When Ba8Ni3Ta4O24 (R-3m) is calculated with r2SCAN+U, the unit cell volume (hexagonal axes) is 1656 Å³, the number of formula units Z is 3 and the volume per atom is 14.15 Å³.